First-principles data

Li2NpPuS4 in P2/m
functional: DFT-r2SCAN
hull distance: 17 meV/atom
cohesive energy per atom: 4.73 eV atom⁻¹
density: 5.99 g cm⁻³
formation energy with SOC: -1.857 eV atom⁻¹

TlNpBr6 in R-3
functional: r2SCAN+rVV10
hull distance: 60 meV/atom
cohesive energy per atom: 3.24 eV atom⁻¹
density: 5.37 g cm⁻³
formation energy with SOC: -1.192 eV atom⁻¹

Rb4YPu3O12 in I4/mmm
functional: DFT-r2SCAN
hull distance: 38 meV/atom
cohesive energy per atom: 5.29 eV atom⁻¹
density: 7.07 g cm⁻³
formation energy with SOC: -2.801 eV atom⁻¹

Sr3NiP2 in Pnma
functional: r2SCAN+rVV10
hull distance: 81 meV/atom
cohesive energy per atom: 3.95 eV atom⁻¹
density: 4.29 g cm⁻³

RbPu4O12 in C2/m
functional: DFT-r2SCAN
hull distance: 115 meV/atom
cohesive energy per atom: 5.45 eV atom⁻¹
density: 6.94 g cm⁻³
formation energy with SOC: -2.724 eV atom⁻¹

RbTlAl2Br8 in R-3
functional: r2SCAN+rVV10
hull distance: 8 meV/atom
cohesive energy per atom: 3.27 eV atom⁻¹
density: 4.00 g cm⁻³
formation energy with SOC: -1.371 eV atom⁻¹

RhPTe in Pca21
functional: DFT-r2SCAN
hull distance: 23 meV/atom
cohesive energy per atom: 4.29 eV atom⁻¹
density: 7.74 g cm⁻³
formation energy with SOC: -0.580 eV atom⁻¹

Pu2C2I in C2/c
functional: DFT-r2SCAN
remark: One compound that might be among its lowest competing phases, Pu7C3I10 (structure by analogy, space group P-1, with 40 atoms in its primitive cell), went uncalculated, so the energy above the hull may be too low
hull distance: 0.0 meV/atom

Ra2TeF2 in I4/mmm
functional: r2SCAN+rVV10
hull distance: 0.0 meV/atom
cohesive energy per atom: 4.82 eV atom⁻¹
density: 7.17 g cm⁻³
formation energy with SOC: -3.289 eV atom⁻¹

calcium diselenite (CaSe2O5) in Pbcn
functional: DFT-r2SCAN
hull distance: 13 meV/atom
cohesive energy per atom: 4.23 eV atom⁻¹
density: 3.53 g cm⁻³

Tl2VCl3F in Immm
functional: r2SCAN+U+rVV10
hull distance: 27 meV/atom
density: 5.80 g cm⁻³
formation energy with SOC: -1.580 eV atom⁻¹

NaLiHfBr6 in P-31c
functional: r2SCAN+rVV10
hull distance: 8 meV/atom
cohesive energy per atom: 3.71 eV atom⁻¹
density: 4.52 g cm⁻³
formation energy with SOC: -1.669 eV atom⁻¹

FeSn2F11 in Ibam
functional: r2SCAN+U
hull distance: 99 meV/atom
density: 4.61 g cm⁻³
formation energy with SOC: -2.536 eV atom⁻¹

RbAcF4 in P4/mmm
functional: DFT-r2SCAN
hull distance: 21 meV/atom
cohesive energy per atom: 5.31 eV atom⁻¹
density: 5.49 g cm⁻³
formation energy with SOC: -4.011 eV atom⁻¹

YAgP2S6 in P-31c
functional: r2SCAN+rVV10
hull distance: 3 meV/atom
cohesive energy per atom: 4.14 eV atom⁻¹
density: 3.34 g cm⁻³

CuAlTeSe in I212121
functional: DFT-r2SCAN
hull distance: 26 meV/atom
cohesive energy per atom: 3.63 eV atom⁻¹
density: 5.05 g cm⁻³
formation energy with SOC: -0.556 eV atom⁻¹